Simulation summary

When Au3Ga (space group Pm-3m) is calculated with PBEsol, the N(E) within ~0.4 eV of E_F is 0.385 states/eV per atom and the maximum zone-centre phonon frequency ω_max of the modelled cell is 165.5 cm^-1.
When tetragonal CuAlTe₂ (copper aluminum telluride) (space group I4̄2d) is calculated with r2SCAN+rVV10, the crystal density is 5.31 g/cm3, the energy relative to competing phases is -32 meV/atom and the energy of cohesion is 3.62 eV atom⁻¹. Experimentally, it has a density of 5.5 g/cm³ (chalcopyrite).
When tetragonal AgNa₂O₂Tl (space group I4/mmm) is calculated with HSE06, the N(E) within ~0.2 eV of E_F is 0.025 states/eV per atom.
When RbTeF5 (space group Pnma) is calculated with r²SCAN, the m*_DOS (electrons) is 1.5 m_0, the N_c at 300 K is 4.8e+19 cm^-3, the energy difference between the first and second conduction bands is 0.00 eV, the hole effective mass is 36 m_0, the hole density-of-states effective mass is 22 m_0 and the valence-band effective DOS at 300 K is 2.6e+21 cm^-3.
We ran r²SCAN on monoclinic IrNb₂Ti₈ (space group C2/m) and found that its crystal density is 6.81 g/cm3.
We ran PBEsol on tetragonal CaCuLa₂ (space group P4/mmm) and found that its resistivity–mean free path product in the basal plane is 15.38 10⁻¹⁶ Ω m², its c-axis resistivity scaling figure of merit (ρ_0λ) is 25.64 10⁻¹⁶ Ω m², its VRH Poisson's ratio is 0.295, its longitudinal sound velocity v_l (polycrystalline) is 3.146 km/s, its transverse elastic wave velocity in the polycrystal is 1.698 km/s and its Debye characteristic temperature from elastic data is 179.7 K.
When Ni5Al (space group Cmmm) (-1.5% uniaxial strain along [001]) is calculated with r²SCAN, the N(E) within ~0.2 eV of E_F is 0.756 states/eV per atom, the spin polarization ratio near the Fermi energy is -51.99 %, the largest on-site spin moment is 0.526 μ_B, the strain energy per atom is 1.172 meV/atom and the uniaxial tensile stress (negative in compression) is -2.165 GPa.
We ran r²SCAN on triclinic P₄RhSi₄ (space group P1) and found that its NN Si–P separation is 2.23 Å and its NN Rh–Si separation is 2.35 Å.
When melt-quenched amorphous Ge₂₉Sb₁₉Si₁₃Se₃₉ is calculated with r2SCAN+rVV10 (remark: a learned potential made the glass; this method failed its lab check; its conductivities tend to be low), the thermal conductivity at 600 K from Allen-Feldman theory is 0.167 W/(m·K).
When KSmGeSe4 (space group P21) is calculated with r2SCAN+rVV10, the m*_h,b is 0.28 m_0, the m* of holes at 7° from the a-axis is 3.1 m_0 and the effective hole mass along a direction tilted 7° from the normal to the a–b plane is 8.7 m_0.
When trigonal Ba₄I₃Te₂ (space group P3̄m1) is calculated with r²SCAN, the modulus of elasticity in shear is 6 GPa and the elastic modulus is 16 GPa.
We ran r²SCAN on orthorhombic Ca₂Pt₃Y (space group Cmmm) and found that its formation energy per atom is -1.08 eV atom⁻¹.
When orthorhombic Hf₈NiTe₆ (space group Pmmn) is calculated with r²SCAN, the hydrostatic bulk modulus is 65.1 GPa.
When tetragonal GeRu₂Y₃ (space group P4/mmm) is calculated with r²SCAN, the ratio of absorption cross-section to particle volume for a small sphere suspended in water at wavelengths of 400 to 700 nm is 17 μm²/μm³ and the ratio of absorption cross-section to particle volume for a small sphere suspended in water at wavelengths of 700 to 1350 nm is 4.9 μm²/μm³.
When LaCuO3 (space group P21/c) is calculated with r2SCAN shifted to the HSE06 gap, the calculated onset energy in excess of the band gap E_g is 0.02 eV, the direct absorption onset at α = 10 μm⁻¹ is 2.83 eV, the α_direct at λ = 589 nm is 0.00 per μm and the theoretical maximum power conversion efficiency of a 0.5 μm thick solar cell from direct absorption is 8.6 %.
We ran r2SCAN+rVV10 on tetragonal AlInSe₂ (space group I4/mcm) and found that its bulk modulus divided by modulus of rigidity is 1.42, its longitudinal sound velocity v_L is 3.85 km/s, its shear-wave speed c_s is 2.32 km/s, its v_m is 2.56 km/s, its Debye temperature is 261 K and its glass limit of κ_lat is 0.55 W/(m·K).